formula  symmetry  case  functional  remark  result
double perovskite La2MgPtO6  -  oxygen self-interstitial (O_i)  r²SCAN with HSE06 band edges  further charges may be stable  ZPL energy for hole capture by the -2 charge state 2.01 eV; reorganisation energy λ for hole capture by a centre of charge -2 1.10 eV; classical activation energy for non-radiative capture of a hole by the defect with charge -2 0.19 eV
6H-ZnS  -  antisite zinc on the sulfur sublattice (Zn_S), on the 2b lattice site, (x, y, z) = (1/3, 2/3, 0.96)  HSE06 hybrid DFT  further charges may be stable  ZPL energy for hole capture by the +1 charge state 1.86 eV; reorganisation energy λ for hole capture by a centre of charge +1 0.61 eV; mean phonon energy of the q → q + 1 hole-capture transition with q = +1 25 meV; S (Huang–Rhys, lower bound) for h⁺ capture at q = +1 24.8; classical activation energy for non-radiative capture of a hole by the defect with charge +1 0.64 eV; emission maximum assuming radiative hole capture by a center of charge +1 1.25 eV
2H-MoS2  -  fluorine incorporated on the sulfur sublattice (F_S)  DD-RSH-CAM  The perfect crystal gains by a distortion that a defect or a carrier set off in another calculation, so it is probably unstable at 0 K, and these numbers are for the undistorted form  ZPL energy for electron capture by the +1 charge state 0.91 eV; Franck-Condon shift dFC for capture of an electron by a center of charge +1 0.36 eV; average vibrational quantum for electron capture by a centre of charge +1 20 meV; lower limit of the Huang-Rhys parameter for electron capture at q = +1 17.7; classical electron capture barrier ΔEb (initial charge +1) 0.21 eV; peak emission energy Eem for electron capture at charge +1 (if radiative) 0.55 eV
KH  Fm-3m  H vacancy  r²SCAN with HSE06 band edges  -  ZPL energy for hole capture by the 0 charge state 2.79 eV; reorganisation energy λ for hole capture by a centre of charge 0 0.74 eV; mean phonon energy of the q → q + 1 hole-capture transition with q = 0 77 meV; S (Huang–Rhys, lower bound) for h⁺ capture at q = 0 9.6; classical activation energy for non-radiative capture of a hole by the defect with charge 0 1.41 eV; emission maximum assuming radiative hole capture by a center of charge 0 2.05 eV
Cd3SiO5  P4/nmm, no. 129  oxygen self-interstitial (O_i)  r²SCAN with HSE06 band edges  -  ZPL energy for electron capture by the +1 charge state 1.32 eV; Franck-Condon shift dFC for capture of an electron by a center of charge +1 1.25 eV; average vibrational quantum for electron capture by a centre of charge +1 94 meV; lower limit of the Huang-Rhys parameter for electron capture at q = +1 13.3; classical electron capture barrier ΔEb (initial charge +1) 0.00 eV
Sr3SnAs4  Pnma, no. 62  germanium incorporated on the arsenic sublattice (Ge_As), Wyckoff position 8d at (0.13, 0.53, 0.96)  r²SCAN+rVV10 with HSE06 band edges  -  ZPL energy for electron capture by the 0 charge state 0.86 eV; Franck-Condon shift dFC for capture of an electron by a center of charge 0 0.21 eV; average vibrational quantum for electron capture by a centre of charge 0 18 meV; lower limit of the Huang-Rhys parameter for electron capture at q = 0 11.5; classical electron capture barrier ΔEb (initial charge 0) 0.50 eV; peak emission energy Eem for electron capture at charge 0 (if radiative) 0.65 eV
SrCa5S6  C2/m, no. 12  sulfur self-interstitial (S_i)  r²SCAN with HSE06 band edges  -  ZPL energy for electron capture by the +1 charge state 2.96 eV; Franck-Condon shift dFC for capture of an electron by a center of charge +1 0.52 eV; peak emission energy Eem for electron capture at charge +1 (if radiative) 2.44 eV; emission linewidth at 300 K for electron capture by the +1 charge state 0.41 eV
BaAl(BO3)F2  P-62c, no. 190  missing oxygen atom (v_O)  r²SCAN with HSE06 band edges  further charges may be stable  ZPL energy for hole capture by the +1 charge state 4.17 eV; reorganisation energy λ for hole capture by a centre of charge +1 3.20 eV; mean phonon energy of the q → q + 1 hole-capture transition with q = +1 76 meV; S (Huang–Rhys, lower bound) for h⁺ capture at q = +1 42.4; classical activation energy for non-radiative capture of a hole by the defect with charge +1 0.07 eV
orthorhombic SnSe  Pnma, no. 62  missing selenium atom (v_Se)  r²SCAN+rVV10 with HSE06 band edges  further charges may be stable  ZPL energy for electron capture by the +1 charge state 0.73 eV; Franck-Condon shift dFC for capture of an electron by a center of charge +1 0.58 eV; average vibrational quantum for electron capture by a centre of charge +1 5 meV; lower limit of the Huang-Rhys parameter for electron capture at q = +1 121.9; classical electron capture barrier ΔEb (initial charge +1) 0.01 eV
YAl3N4  Cm, no. 8  missing yttrium atom (v_Y)  r²SCAN with HSE06 band edges  further charges may be stable  ZPL energy for hole capture by the -1 charge state 2.29 eV; reorganisation energy λ for hole capture by a centre of charge -1 0.89 eV; mean phonon energy of the q → q + 1 hole-capture transition with q = -1 54 meV; S (Huang–Rhys, lower bound) for h⁺ capture at q = -1 16.7; classical activation energy for non-radiative capture of a hole by the defect with charge -1 0.55 eV; emission maximum assuming radiative hole capture by a center of charge -1 1.40 eV
black ZnP2  -  missing phosphorus atom (v_P), on the 4e position, fractional coordinates 0.38, 0.57, 0.72  HSE06 hybrid DFT  further charges may be stable  ZPL energy for electron capture by the +1 charge state 0.93 eV; Franck-Condon shift dFC for capture of an electron by a center of charge +1 0.12 eV; average vibrational quantum for electron capture by a centre of charge +1 41 meV; lower limit of the Huang-Rhys parameter for electron capture at q = +1 2.9; classical electron capture barrier ΔEb (initial charge +1) 1.39 eV; peak emission energy Eem for electron capture at charge +1 (if radiative) 0.81 eV
Ba3SiO5  I4/mcm  Al on Si's site  r²SCAN with HSE06 band edges  further charges may be stable  ZPL energy for electron capture by the 0 charge state 4.28 eV; Franck-Condon shift dFC for capture of an electron by a center of charge 0 0.66 eV; average vibrational quantum for electron capture by a centre of charge 0 42 meV; lower limit of the Huang-Rhys parameter for electron capture at q = 0 15.8; classical electron capture barrier ΔEb (initial charge 0) 4.98 eV; peak emission energy Eem for electron capture at charge 0 (if radiative) 3.62 eV
2H-SnS2  P-3m1  Nb on Sn's site  r²SCAN+rVV10 with HSE06 band edges  -  ZPL energy for hole capture by the 0 charge state 1.37 eV; reorganisation energy λ for hole capture by a centre of charge 0 0.29 eV; mean phonon energy of the q → q + 1 hole-capture transition with q = 0 25 meV; S (Huang–Rhys, lower bound) for h⁺ capture at q = 0 11.9; classical activation energy for non-radiative capture of a hole by the defect with charge 0 1.00 eV; emission maximum assuming radiative hole capture by a center of charge 0 1.08 eV
Cd3ZnTe4  P-43m, no. 215  missing tellurium atom (v_Te)  r²SCAN+rVV10 with HSE06 band edges  -  ZPL energy for hole capture by the -2 charge state 1.30 eV; reorganisation energy λ for hole capture by a centre of charge -2 0.18 eV; mean phonon energy of the q → q + 1 hole-capture transition with q = -2 17 meV; classical activation energy for non-radiative capture of a hole by the defect with charge -2 1.79 eV; emission maximum assuming radiative hole capture by a center of charge -2 1.12 eV; FWHM at 300 K of the luminescence from hole capture by a centre of charge -2 0.23 eV
CdSiP2  I-42d  Si on P's site  HSE06 hybrid DFT  -  ZPL energy for electron capture by the 0 charge state 1.21 eV; Franck-Condon shift dFC for capture of an electron by a center of charge 0 0.24 eV; average vibrational quantum for electron capture by a centre of charge 0 35 meV; lower limit of the Huang-Rhys parameter for electron capture at q = 0 6.8; classical electron capture barrier ΔEb (initial charge 0) 1.01 eV; peak emission energy Eem for electron capture at charge 0 (if radiative) 0.98 eV
BaSrSn2Se4  P2/m, no. 10  missing selenium atom (v_Se), 2n position, fractional coordinates 0.26, 0.5, 0.26  r²SCAN+rVV10 with HSE06 band edges  further charges may be stable; By its imaginary polar vibration the perfect crystal would distort at 0 K, and these numbers are for the undistorted form  ZPL energy for hole capture by the 0 charge state 0.91 eV; reorganisation energy λ for hole capture by a centre of charge 0 0.54 eV; mean phonon energy of the q → q + 1 hole-capture transition with q = 0 10 meV; S (Huang–Rhys, lower bound) for h⁺ capture at q = 0 56.1; classical activation energy for non-radiative capture of a hole by the defect with charge 0 0.06 eV
Pb6B10O21  P-1, no. 2  lead self-interstitial (Pb_i)  r²SCAN with HSE06 band edges  -  ZPL energy for hole capture by the +1 charge state 2.39 eV; reorganisation energy λ for hole capture by a centre of charge +1 1.15 eV; mean phonon energy of the q → q + 1 hole-capture transition with q = +1 33 meV; classical activation energy for non-radiative capture of a hole by the defect with charge +1 0.33 eV; emission maximum assuming radiative hole capture by a center of charge +1 1.23 eV; FWHM at 300 K of the luminescence from hole capture by a centre of charge +1 0.61 eV
zinc-blende GeSi  -  cerium incorporated on the silicon sublattice (Ce_Si)  r²SCAN with HSE06 band edges  -  ZPL energy for hole capture by the 0 charge state 0.61 eV; reorganisation energy λ for hole capture by a centre of charge 0 0.28 eV; mean phonon energy of the q → q + 1 hole-capture transition with q = 0 19 meV; S (Huang–Rhys, lower bound) for h⁺ capture at q = 0 14.8; classical activation energy for non-radiative capture of a hole by the defect with charge 0 0.10 eV; emission maximum assuming radiative hole capture by a center of charge 0 0.34 eV
CuBSeS  Cc, no. 9  missing selenium atom (v_Se)  r²SCAN with HSE06 band edges  -  ZPL energy for electron capture by the 0 charge state 1.23 eV; Franck-Condon shift dFC for capture of an electron by a center of charge 0 0.20 eV; peak emission energy Eem for electron capture at charge 0 (if radiative) 1.03 eV; emission linewidth at 300 K for electron capture by the 0 charge state 0.27 eV
C20H14O2  P-1, no. 2  chlorine incorporated on the oxygen sublattice (Cl_O)  r²SCAN+rVV10 with HSE06 band edges  further charges may be stable  ZPL energy for electron capture by the +1 charge state 2.27 eV; Franck-Condon shift dFC for capture of an electron by a center of charge +1 0.15 eV; average vibrational quantum for electron capture by a centre of charge +1 85 meV; classical electron capture barrier ΔEb (initial charge +1) 7.33 eV; peak emission energy Eem for electron capture at charge +1 (if radiative) 2.12 eV; emission linewidth at 300 K for electron capture by the +1 charge state 0.28 eV
TbBi₂O₄Br  #123  Fe replacing Tb  r²SCAN with HSE06 band edges  -  ZPL energy for electron capture by the +1 charge state 1.87 eV; Franck-Condon shift dFC for capture of an electron by a center of charge +1 1.54 eV; average vibrational quantum for electron capture by a centre of charge +1 56 meV; classical electron capture barrier ΔEb (initial charge +1) 0.02 eV
Rb2YScTe4  P2/m, no. 10  zirconium incorporated on the scandium sublattice (Zr_Sc)  r²SCAN+rVV10 with HSE06 band edges  -  ZPL energy for hole capture by the 0 charge state 1.14 eV; reorganisation energy λ for hole capture by a centre of charge 0 0.25 eV; mean phonon energy of the q → q + 1 hole-capture transition with q = 0 19 meV; S (Huang–Rhys, lower bound) for h⁺ capture at q = 0 13.0; classical activation energy for non-radiative capture of a hole by the defect with charge 0 0.82 eV; emission maximum assuming radiative hole capture by a center of charge 0 0.90 eV
BaSe2  C2/c  interstitial H  r²SCAN+rVV10 with HSE06 band edges  -  ZPL energy for hole capture by the 0 charge state 0.90 eV; reorganisation energy λ for hole capture by a centre of charge 0 0.62 eV
SrTiN2  P4/nmm, no. 129  europium incorporated on the strontium sublattice (Eu_Sr)  r²SCAN with HSE06 band edges  -  ZPL energy for hole capture by the 0 charge state 1.21 eV; reorganisation energy λ for hole capture by a centre of charge 0 0.28 eV; emission maximum assuming radiative hole capture by a center of charge 0 0.92 eV